According to r2SCAN meta-GGA, PuRuSi (Pnma) has a N_6d(EF) of Pu in states/(eV·Pu atom) of 0.28, a N_5f(EF) of Pu in states/(eV·Pu atom) of 1.03, a N_4d(EF) of Ru in states/(eV·Ru atom) of 0.36 and a N_3p(EF) of Si in states/(eV·Si atom) of 0.16.